First-principles data

crystal & symmetry & theory & remark & E_mix (ref. TiFe2Sn and HfFe2Sn, both Fm-3m) [meV per atom] \\
\hline
orthorhombic HfTi2Fe6Sn3 & Immm & SCAN & doubtful: it includes the strain energy of another functional's geometry & 6.280 \\